Compound & Symmetry & Functional & Result \\
\hline
C$_{14}$H$_{12}$ClN$_{5}$ & P$\bar{1}$ & r2SCAN+rVV10 & hydrostatic pressure coefficient of the energy gap -73.2 meV/GPa; calculated volume deformation potential of the band gap a$_{V}$ 0.86 eV; calculated change in the smallest direct energy gap per unit volumetric strain 0.72 eV; hydrostatic bulk modulus 11.7 GPa \\
C$_{8}$H$_{6}$O$_{5}$Pb & P2$_{1}$/c & r2SCAN+rVV10 & hydrostatic pressure coefficient of the energy gap -93.2 meV/GPa; calculated volume deformation potential of the band gap a$_{V}$ 2.29 eV; calculated change in the smallest direct energy gap per unit volumetric strain 2.02 eV; hydrostatic bulk modulus 24.5 GPa \\
C$_{16}$H$_{32}$O$_{4}$ & P$\bar{1}$ & r2SCAN+rVV10 & hydrostatic pressure coefficient of the energy gap -9.2 meV/GPa; calculated volume deformation potential of the band gap a$_{V}$ 0.10 eV; calculated change in the smallest direct energy gap per unit volumetric strain 0.19 eV; hydrostatic bulk modulus 11.0 GPa \\
MoOF & C2/m & r2SCAN+U+rVV10 & hydrostatic pressure coefficient of the energy gap -8.4 meV/GPa; calculated volume deformation potential of the band gap a$_{V}$ 0.33 eV; calculated change in the smallest direct energy gap per unit volumetric strain 0.77 eV; logarithmic derivative of the magnetic moment with respect to volume 0.15; hydrostatic bulk modulus 38.8 GPa \\
CoGe(BO3)2 & R-3 & r2SCAN+U & hydrostatic pressure coefficient of the energy gap -0.5 meV/GPa; calculated volume deformation potential of the band gap a$_{V}$ 0.09 eV; calculated change in the smallest direct energy gap per unit volumetric strain 0.09 eV; logarithmic derivative of the magnetic moment with respect to volume -0.01; hydrostatic bulk modulus 177 GPa \\
NiGeS3 & C2/m & r2SCAN+rVV10 & hydrostatic pressure coefficient of the energy gap -58.9 meV/GPa; calculated volume deformation potential of the band gap a$_{V}$ 1.30 eV; calculated change in the smallest direct energy gap per unit volumetric strain 0.40 eV; hydrostatic bulk modulus 22.0 GPa \\
Rb$_{2}$Cd(SeO$_{3}$)$_{2}$ & R$\bar{3}$m & r2SCAN meta-GGA & hydrostatic pressure coefficient of the energy gap 103 meV/GPa; calculated volume deformation potential of the band gap a$_{V}$ -4.90 eV; hydrostatic bulk modulus 47.4 GPa \\
Mg2NiO3 & Immm & r2SCAN+U & hydrostatic pressure coefficient of the energy gap 10.6 meV/GPa; calculated volume deformation potential of the band gap a$_{V}$ -1.91 eV; calculated change in the smallest direct energy gap per unit volumetric strain -2.10 eV; logarithmic derivative of the magnetic moment with respect to volume 0.03; hydrostatic bulk modulus 180 GPa \\